Crystal  Symmetry  Case  Method  Remark  Result
KNa2ZnH5  No. 71  -  PBE0-1/3  -  calculated minimum direct energy gap 4.279 eV
ScMnCu4In2  P4/mmm  -  r²SCAN  -  abs(CQ) for Mn 6.80 MHz; position of the highest-frequency peak in the manganese NQR spectrum 2.04 MHz; principal component of the electric field gradient at the copper site -0.22 ×10²¹ V/m²; asymmetry parameter of the electric field gradient at Cu 0.56; abs(CQ) for Cu 1.15 MHz; position of the highest-frequency peak in the copper NQR spectrum 0.604 MHz
ordered Hf0.75Ti0.25C  No. 221  -  r²SCAN  -  principal component of the electric field gradient at the hafnium site -3.65 ×10²¹ V/m²; asymmetry parameter of the electric field gradient at Hf 0.00; abs(CQ) for Hf 297 MHz; position of the highest-frequency peak in the hafnium NQR spectrum 63.7 MHz; principal component of the electric field gradient at the titanium site 0.00 ×10²¹ V/m²
ZnInAsSe  No. 31  temperature: 900, bands: hse06, carriers: electrons, doping: 19  strained cells' stresses (r²SCAN)  -  longitudinal modulus CL as entered in AMSET 97 GPa
HfW2O8  No. 164  -  rev-vdW-DF2  -  cell volume per atom 16 A^3/atom
antiperovskite Cr3AsN  -  -  r²SCAN  -  σ_abs/V for a small spherical nanoparticle in water at λ = 400–700 nm 13 μm²/μm³; σ_abs/V for a small spherical nanoparticle in water at λ = 700–1350 nm 5.3 μm²/μm³
NbCoPt2  No. 123  -  r²SCAN  -  DOS(EF) (with SOC) 0.50 per eV per atom; E_coh (SOC) 5.78 eV per atom
Ag3NbS4  No. 31  -  r²SCAN shifted to the HSE06 gap  -  static refractive index n(0) 2.77; high-frequency dielectric constant ε∞ 7.66; n at 589 nm 3.27; long-wavelength Δn 0.097; birefringence (λ = 589 nm) 0.150; E_onset (direct absorption, α = 1/μm) 2.42 eV
Ti2CoIr2CuIn2  No. 115  -  r²SCAN  -  magnitude of the spin contribution to the cobalt magnetic moment in the presence of SOC 1.67 μ_B
P63/mmc C(0001) on P-3m1 MgBr2(0001)  -  -  r²SCAN+rVV10  this method failed a lab check: work of separation  work of separation 0.257 J/m²
Sc2HfGa5  No. 107  neutral V_Sc center, 64-atom supercell  r²SCAN  -  average nearest-neighbor outward relaxation at the defect site -0.084 Å; maximum displacement of a host atom from its unrelaxed position 0.242 Å
cubic HfO2 (111)/1L-MoS2 junction  -  -  r²SCAN+rVV10  this method missed its lab check  electronic contribution to the film's out-of-plane dielectric constant 4.92
Rb3PaPu3S8  No. 166  -  r²SCAN+rVV10  -  protactinium site moment 0.82 μ_B; plutonium site moment 4.76 μ_B
Gd1.5Y1.5GaO6  No. 36  random solid solution  r²SCAN  -  mean absolute spin magnetic moment within Gd atomic spheres 6.84 μ_B
Ag2HgSe2  No. 14  -  r²SCAN+rVV10  -  shear modulus 13 GPa; Young's modulus 37 GPa
(10-14) RbTbS2 surface  No. 166  terminated by S over RbTb  r²SCAN+rVV10  -  E_surf 0.5 J/m²